Computed values

At the r2SCAN+U level, monoclinic Tm3U2O10 (thulium uranium oxide) [C2/m] shows a U-site m_spin magnitude (incl. SOC, excl. 4f moments) of 0.48 μ_B and a total ms (with SOC, excl. 4f) of 0.86 μB per formula unit.
According to r2SCAN with HSE06 band edges, a N monovacancy in orthorhombic GaAl3N4 (gallium aluminum nitride) [Pmn21] (site 4b at 0.24 0.66 0.38) has a triple donor level (3+/2+) above Ev of 0.73 eV, a triple donor level (3+/2+) below Ec of 4.23 eV, a double donor level (2+/+) above Ev of 0.88 eV, a double donor level (2+/+) below Ec of 4.08 eV, a donor level (+/0) above Ev of 3.90 eV and a donor level (+/0) below Ec of 1.07 eV.
At the optB88-vdW level, the (100) surface of Ca3PdZn8 [C2/m] (8.7 Å film) (remark: doubtful: it includes the strain energy of another functional's geometry) shows a specific surface energy of 1.3 J/m².
At the r2SCAN+rVV10 with HSE06 band edges level, tetragonal BaWO4 (001) on an orthorhombic ZnSb (100) substrate shows a valence band offset ΔEv (positive if lower in the substrate) of -3.96 eV and a conduction band offset ΔEc (positive if lower in the substrate) of 1.59 eV.
According to r2SCAN+rVV10, a hexagonal Ru (10-10)/half-Heusler HoNiSb (110) junction has a minimum distance across the interface d_min of 2.28 angstrom and an interface dipole barrier of 1.15 eV.
At the PBEsol level, a (310) slab of orthorhombic BaZn2O3 (barium zinc oxide) [Cmc21] shows a specific surface energy of 0.8 J/m².
At the r2SCAN level, moganite-type AlPO4 (at 600 K) shows an isochoric heat capacity per unit volume of 2.69 MJ/(m³ K).
At the r2SCAN level, Hf2Zr2Pd [C2/m] shows a N(EF) with SOC of 0.90 per eV per atom.